Calculated properties

| Crystal | Space group | Method | Result |
|---|---|---|---|
| Co7Ni8Ga | P4/mmm, No. 123 | r2SCAN | unit-cell volume (Z = 1) 172.3 Å³; volume per atom 10.77 Å³ |
| TiCrP | P-62m, No. 189 | MACE-MPA-0 (machine-learned potential) | unit-cell volume 115.4 Å³; number of atoms in the cell 9 |
| Sc4SeS2 | R-3m, No. 166 | r2SCAN | unit-cell volume (hexagonal axes, Z = 3) 415.8 Å³; volume per atom 19.80 Å³ |
| alpha-cesium tin iodide | - | vdW-DF | unit-cell volume 260.9 Å³; number of atoms in the cell 5 |
| CoPt3 | R-3m | MEAM (force field) | unit-cell volume (hexagonal axes) 172.3 Å³; number of atoms in the cell 12 |
| BiAsS3 | Pmc2_1, No. 26 | r2SCAN+rVV10 | unit-cell volume (Z = 4) 474.8 Å³ |
| SrHOI | P6_3mc, No. 186 | r2SCAN+D3(BJ) | unit-cell volume 179.0 Å³; number of formula units Z 2 |
| Y2FeS4 | Cmc21 | r2SCAN+rVV10 | unit-cell volume 577.9 Å³; number of formula units Z 4 |